Simulation summary

Compound	Space group	Theory	Remark	Result
chalcopyrite AgAlS2	I-42d	OFR2	-	volume of the unit cell 333.1 Å³; number of formula units Z 4
KTcBr5	C2/m	r²SCAN+rVV10	-	unit cell volume (Z = 2) 415.4 Å³; volume per atom 29.67 Å³
cubic Ag3Fe	Pm-3m, No. 221	TM	not the ground state	cell volume V 63.52 Å³; number of atoms in the cell 4; volume per atom 15.88 Å³
monoclinic Ga3InO6	Cm, No. 8	vdW-DF2	-	unit cell volume 261.9 Å³; number of formula units Z 2
monoclinic NbScI6	P2/m, No. 10	r²SCAN+D4	-	volume of the conventional unit cell (Z = 2) 599.2 Å³
rhombohedral Al4GaP5	R3m, No. 160	GGA-PBE	-	cell volume V (hexagonal axes) 625.8 Å³; number of formula units Z 3
CaFe2O4-type Ti2NaO4	-	r²SCAN	-	unit-cell volume 293.0 Å³; number of formula units Z 4
GeSi2N4	P21/m	GGA-PBE	-	unit-cell volume 158.6 Å³; number of formula units Z 2
RuNiRh	I4mm	rev-vdW-DF2	-	conventional cell volume (Z = 2) 76.60 Å³
monoclinic SnRhY2	P2_1/m, No. 11	r²SCAN	-	unit cell volume (Z = 2) 199.2 Å³
cubic GaCu3N	Pm-3m, No. 221	r²SCAN	-	conventional cell volume 61.27 Å³; number of formula units Z 1
ζ-Nb2O5	-	CHGNet 0.3.0 (machine-learned potential)	-	unit cell volume (Z = 4) 359.8 Å³
Cd2BeO3	C2/c	r²SCAN	-	cell volume 303.4 Å³; number of atoms in the cell 24
trigonal Bi2Sn8HgIr9	P-3m1, No. 164	r²SCAN	-	cell volume 426.4 Å³; number of formula units Z 1
monoclinic Ni5S5O3	Cm, No. 8	HSEsol	-	unit cell volume (26 atoms) 326.6 Å³
tetragonal Al5Ni4Pt	P4/mmm, No. 123	OFR2	-	volume of the conventional unit cell (10 atoms) 122.1 Å³; volume per atom 12.21 Å³
tetragonal Rh2MoMg	P4/mmm, No. 123	DFT-LDA	-	volume of the unit cell (Z = 1) 56.72 Å³
beta-cristobalite SiO2	I-42d, No. 122	r²SCAN	-	volume of the unit cell (12 atoms) 180.4 Å³
perovskite GaDyO3	-	r²SCAN	-	unit cell volume 219.6 Å³; number of formula units Z 4; volume per atom 10.98 Å³
monoclinic TiSrBaS4	P2_1/m, No. 11	r²SCAN+rVV10	-	unit cell volume 374.2 Å³; number of atoms in the cell 14; volume per atom 26.73 Å³
RbLaS2	R-3m	PET-OMat-S (machine-learned potential)	-	unit cell volume (hexagonal axes, 12 atoms) 373.5 Å³
tetragonal Nb2Ge3	I4/mmm, No. 139	PET-OMat-S (machine-learned potential)	-	unit-cell volume (10 atoms) 168.3 Å³; volume per atom 16.83 Å³
rhombohedral HgPbSSe	R3m, No. 160	PW91	-	unit cell volume (hexagonal axes) 387.9 Å³; number of atoms in the cell 12
hexagonal ZrHfO2	P-6, No. 174	r²SCAN	-	conventional cell volume (12 atoms) 151.4 Å³
rhombohedral Ge2Sn2S3Se	R3m, No. 160	HSE	doubtful: it relaxed to a cell whose proportions differ from the given one's by over 8%	unit cell volume (hexagonal axes) 574.9 Å³; number of formula units Z 3; volume per atom 23.96 Å³
orthorhombic NbZr2HfO8	Pmm2, No. 25	GGA-PBE	-	unit cell volume 134.6 Å³; number of formula units Z 1
trigonal Cu2Pt	P-3m1, No. 164	r²SCAN	-	unit-cell volume 39.13 Å³; number of formula units Z 1
ScAuSn5	P4/mmm	N12	-	unit cell volume 171.6 Å³; number of atoms in the cell 7
tetragonal Zn4CdSe5	I-4m2, No. 119	PBE+D3	-	unit cell volume 480.6 Å³; number of atoms in the cell 20; volume per atom 24.03 Å³
tetragonal Zn3Mg2Se5	I4/mmm, No. 139	r²SCAN	-	cell volume 389.7 Å³; number of atoms in the cell 20
orthorhombic FeBa2P2	Ibam, No. 72	r²SCAN+rVV10	-	cell volume V (Z = 4) 549.6 Å³
Ni6SiSb	P4/mmm	HISS	-	unit cell volume (8 atoms) 89.74 Å³